When RuRhPt6 (space group P4/mmm) is calculated with r²SCAN, the magnetic moment is 0.00 μB/formula unit.

When GaMg2AgTe4 (space group I-42m, No. 121) is calculated with HSE06+D3, the total magnetic moment per formula unit is 0.00 μB.

When Bi2TeSe6 (space group C2/m) is calculated with r²SCAN+rVV10, the magnetic moment per formula unit is 0.00 μB.

When Mn2In3 (space group P4/m) is calculated with PBEsol (remark: not the ground state), the total spin moment per formula unit is 6.06 μB.

We ran r²SCAN+rVV10 on GaKTe2 (space group I4/mcm, No. 140) and found that its total magnetic moment per formula unit is 0.00 μB.

When Zn3V (space group Fm-3m, No. 225) is calculated with HSE06 (remark: another spin order may be lower), the total magnetic moment is 2.52 μB/formula unit.

When LiInGeO4 (space group Pnma) is calculated with r²SCAN, the total magnetic moment is 0.00 μB per formula unit.

When CoCu (space group Pm-3m) is calculated with PBE (remark: another spin order may be lower), the total spin moment is 1.46 μB/formula unit.

When Al4Co5Re (space group P4/mmm, No. 123) is calculated with r²SCAN, the total magnetic moment per formula unit is 0.00 μB.

We ran HSE06+D3 on CdInPS (space group R3m) and found that its magnetic moment is 0.00 μB/formula unit.

We ran PBEsol on OsK2CsO4 (space group I-4m2, No. 119) (remark: other calculations of this phase find no net moment) and found that its magnetic moment per formula unit is 1.00 μB.

When Ga4Cu3AgSe8 (space group P1, No. 1) is calculated with r²SCAN+rVV10, the magnetic moment is 0.00 μB per formula unit.

When Na3CaTi4Si8O24 (space group P2) is calculated with r²SCAN, the net moment per formula unit is 0.00 μB.

When ZnSiSb2 (space group I-42d) is calculated with r²SCAN, the net magnetic moment is 0.00 μB per formula unit.

When Nb2ZrO7 (space group Pa-3, No. 205) is calculated with HSE06, the net magnetic moment is 0.00 μB per formula unit.

When Al2CuIr2NiZr2 (space group P-4m2, No. 115) is calculated with r²SCAN, the net magnetic moment is 0.00 μB/formula unit.

When CrLi2OCl5 (space group Cm, No. 8) is calculated with PBEsol+U (remark: another spin order may be lower), the net moment per formula unit is 1.00 μB.

We ran LDA on B2 CoFe (space group Pm-3m, No. 221) and found that its magnetic moment is 4.45 μB/formula unit.

We ran r²SCAN on AlIn2CuLi2Te6 (space group I-42d, No. 122) and found that its net moment is 0.00 μB/formula unit.

We ran PBE on SnCu2K2Se4 (space group Ibam, No. 72) and found that its magnetic moment is 0.00 μB per formula unit.

We ran r²SCAN on Sr5BaO6 (space group C2/m, No. 12) and found that its magnetic moment is 0.00 μB/formula unit.

We ran r²SCAN+rVV10 on KVO2(SO4)·3H2O (space group P21, No. 4) and found that its magnetic moment per formula unit is 0.00 μB.

When Al2CuIr2CrV2 (space group P-4m2, No. 115) is calculated with r²SCAN, the magnetic moment per formula unit is 0.00 μB.

When Mn2CdCs2S4 (space group P42/nnm, No. 134) is calculated with r²SCAN+rVV10, the total spin moment per formula unit is 0.00 μB.